MACE-MPA-0 (machine-learned potential) gives Hf2SiGeO8 in Immm a conventional cell volume of 256.1 Å³ and a number of formula units Z of 2. r2SCAN gives SnSi7 in P-43m a unit cell volume of 173.9 Å³ and a number of formula units Z of 1. r2SCAN+rVV10 predicts that KNp2Cl8 in P-1, No. 2 has a volume of the conventional unit cell (11 atoms) of 277.5 Å³. MACE-MPA-0 (machine-learned potential) predicts that Ba4SrMg3Si4 in Pm, No. 6 has a volume of the conventional unit cell of 360.5 Å³ and a number of atoms in the cell of 12. r2SCAN predicts that Ag2Zn(CO3)2 in R-3, No. 148 has a cell volume (hexagonal axes, Z = 3) of 365.6 Å³. PBEsol predicts that FeB2 in Pnma has a unit-cell volume (Z = 4) of 84.36 Å³. PET-OMAD-S (machine-learned potential) gives MgO a cell volume V (Z = 4) of 75.06 Å³. HSE06 gives TmBS3 in P63/m a unit cell volume of 220.5 Å³, a number of formula units Z of 2 and a volume per atom of 22.05 Å³. PBEsol predicts that WAs2 in P63/mmc has a unit cell volume of 113.0 Å³ and a number of atoms in the cell of 6. r2SCAN-L gives Mg5PdAl in P4/mmm, No. 123 a unit-cell volume (Z = 1) of 140.4 Å³. r2SCAN gives Cu4Ag4Al in Cm, No. 8 a cell volume V (18 atoms) of 260.1 Å³. r2SCAN+rVV10 predicts that PdSb2F14 in P-1, No. 2 has a unit-cell volume (17 atoms) of 250.9 Å³ and a volume per atom of 14.76 Å³. r2SCAN gives Rb2YIO6 in R-3m a volume of the unit cell (hexagonal axes) of 970.2 Å³, a number of formula units Z of 6 and a volume per atom of 16.17 Å³. PBE predicts that cubic CsPbCl3 in Pm-3m, No. 221 has a unit-cell volume of 188.0 Å³ and a number of formula units Z of 1. PET-OMat-S (machine-learned potential) gives CoNi2WO6 in R3, No. 146 a conventional cell volume (hexagonal axes) of 323.9 Å³, a number of atoms in the cell of 30 and a volume per atom of 10.80 Å³. r2SCAN gives Cd3Zn2Cl10 in R-3m, No. 166 a cell volume V (hexagonal axes) of 1360 Å³, a number of formula units Z of 3 and a volume per atom of 30.22 Å³.